DFT results

Crystal & Symmetry & Case & Theory & Remark & Result & experiment \\
\hline
NbScO4 & Pnc2 & F at the O position, 4c (0.19, 0.21, 0.29) & r2SCAN with HSE06 band edges & further charges may be stable & number of unpaired electrons in the +1 charge state 0.00; number of unpaired electrons in the 0 charge state 1 & - \\
Si & P2221 & - & r2SCAN meta-GGA & - & a-axis hole effective mass 0.41 m₀; hole mass along the b-axis 0.48 m₀; effective mass of holes in the c direction 1.1 m₀ & Si (phase not stated): hole mass = 0.16 m_e (lowest hole mass) \\
Al2CO & I-42d & [100] axis strained uniaxially by -2% & HSE06 hybrid DFT & - & theoretical Eg 2.83 eV & - \\
Rh4FeV3 & Pmc21 & - & r2SCAN meta-GGA & - & average Bader charge of V 1.13 e; average Bader charge of Fe 0.46 e; average Bader charge of Rh -0.96 e & - \\
BiSbCl6 & P1 & - & r2SCAN+rVV10 & - & bismuth electric field gradient (Vzz) -20.9 ×10²¹ V/m²; quadrupole asymmetry parameter for bismuth 0.34; Bi quadrupolar coupling magnitude 214 MHz; highest ν_NQR(Bi) 35.2 MHz; antimony electric field gradient (Vzz) -23.0 ×10²¹ V/m²; quadrupole asymmetry parameter for antimony 0.35 & - \\
Sn4Al & Ccce & (001) surface, 9.9 Å thick film & r2SCAN meta-GGA & - & DOS near EF (about ±0.2 eV) 0.422 states/eV per atom & - \\
TlYSe2O8 & P-3m1 & - & r2SCAN meta-GGA & - & average Bader charge of Tl 0.87 e; average Bader charge of Y 2.38 e; average Bader charge of Se 3.05 e; average Bader charge of O -1.17 e & - \\
AlSc3Mg2O8 & R-3m & - & r2SCAN meta-GGA & - & average volume per atom 11.3 A^3/atom & - \\
Ag5LaBa2Se6 & C2/m & holes & r2SCAN with spin–orbit coupling & - & Seebeck coefficient α for a doping density of 1e+18/cm³ at 600 K 585 μV K⁻¹; Seebeck coefficient α for a doping density of 1e+19/cm³ at 600 K 388 μV K⁻¹; Seebeck coefficient α for a doping density of 1e+20/cm³ at 600 K 204 μV K⁻¹; Seebeck coefficient α for a doping density of 1e+21/cm³ at 600 K 84 μV K⁻¹ & - \\
FeB-structured TiSi (110)/Zr (0001) interface & - & - & r2SCAN+rVV10 & this method failed its lab check & ideal work of separation 3.23 J/m²; adhesion work (no more than twice the surface energy of the metal) 3.23 J/m² & - \\
TaP2O7 & P21 & - & HSE06 hybrid DFT & - & magnitude of the largest Ta magnetic moment within atomic spheres 0.41 μB & - \\
ordered Ag3Mg0.875Cd0.125F6 & P-1 & - & r2SCAN meta-GGA & - & average volume per atom 13.4 A^3/atom & - \\
Zn2CuPt3 & P4/mmm & - & r2SCAN meta-GGA & - & E_form -0.49 eV atom⁻¹ & - \\
AuAgRb2Te2 & P-6m2 & - & MACE-MPA-0 (machine-learned potential) & - & softest optical mode frequency at q = 0 (negative if unstable) 26.76 1/cm & - \\
Ir5Cr & P4/mmm & - & PET-OMat-S (machine-learned potential) & - & softest optical mode frequency at q = 0 (negative if unstable) 79.34 1/cm & - \\
Ru2ScAs2 & I4/mmm & - & PET-MAD-S 1.6 (machine-learned potential) & - & E_form -0.68 eV atom⁻¹ & - \\
Sn3Pt2Sr2 & C2/m & - & r2SCAN meta-GGA & - & DOS at the Fermi level 0.46 per eV per atom & - \\
Zn3Pd13 & Amm2 & - & r2SCAN meta-GGA & - & average volume per atom 14.6 A^3/atom & - \\
ordered MgSe0.5S0.5 & R-3m & (10-17) surface & r2SCAN+rVV10 & - & surface ionization potential (IP) 5.25 eV & - \\
ordered Ba3As0.5P1.5 & R3 & - & r2SCAN meta-GGA & - & refractive index for light polarized perpendicular to the c axis 2.522; refractive index nc (E ∥ c) 2.690 & - \\
Ca3MnI8 & R-3m & - & r2SCAN with spin–orbit coupling & - & magnetocrystalline anisotropy K 0.0059 MJ/m³; MCA energy 0.017 meV per magnetic atom & - \\
amorphous As20Sb11Te69 & - & - & r2SCAN+rVV10 & a learned potential made the glass & density 5.65 g/cm^3 & - \\
NaHf2As3O12 & R-3c & Na vacancy & r2SCAN with HSE06 band edges & further charges may be stable & zero-phonon line (ZPL) for electron capture at q = 0 4.96 eV; relaxation energy E_rel (electron capture, initial charge 0) 1.57 eV; mean phonon energy Eph for capture of an electron by the 0 charge state 63 meV; lower-bound Huang-Rhys factor for capture of an electron by the defect with charge 0 25.1; classical electron capture barrier for charge state 0 1.83 eV; peak emission energy Eem for electron capture at charge 0 (if radiative) 3.39 eV & - \\
ZnGa2Te3S & P1 & - & r2SCAN and r2SCAN+rVV10 & signs depend on the cell's orientation & linear electro-optic coefficient r12 -0.52 pm/V; linear electro-optic coefficient r22 0.48 pm/V; linear electro-optic coefficient r13 -0.43 pm/V; linear electro-optic coefficient r62 0.22 pm/V; linear electro-optic coefficient r33 0.16 pm/V; linear electro-optic coefficient r21 0.14 pm/V & - \\
Sr2TcO4 & I4/mmm & at 300 K & r2SCAN meta-GGA & - & cubic force at classical thermal amplitudes (% of harmonic) 15; four-phonon percentage of the total scattering rate of heat-carrying phonons 14; tunnelling contribution as a percentage of thermal conductivity 6 & - \\
ScLaSb2 & R-3m & - & r2SCAN+rVV10 & - & average volume per atom 29.8 A^3/atom & - \\
Mg2CuGa8 & P4/mmm & - & r2SCAN meta-GGA & - & DOS at the Fermi level 0.35 per eV per atom & - \\
Rb3NpF7 & Cm & - & r2SCAN meta-GGA & - & absolute local spin moment on Np including SOC 2.47 μB & - \\
ZnPt3Mg2 & P-3m1 & - & r2SCAN meta-GGA & - & average volume per atom 14.9 A^3/atom & - \\
amorphous Hf0.54Al0.23Si0.23OxNy (N/(N+O) = 0.5) & - & - & r2SCAN+rVV10 & a learned potential made the glass; this method failed its lab check; its conductivities tend to be low & 600 K thermal conductivity by the Allen-Feldman (AF) method 0.911 W/(m·K) & - \\
AgAu7In2Bi2 & C2/m & - & r2SCAN meta-GGA & - & dNN(Au–In) 2.71 Å; dNN(Au–Bi) 2.86 Å; dNN(Ag–Au) 2.93 Å; shortest Au–Au bond length 2.93 Å & - \\
YLuO3/SrZrxTi1−xO3 (x = 0.25) heterojunction (substrate: YLuO3(001)) & - & - & a dielectric-dependent hybrid with spin–orbit coupling & this method failed a lab check: barrier for electrons & band offset CBM(SrZr0.25Ti0.75O3) − CBM(YLuO3) -2.997 eV & - \\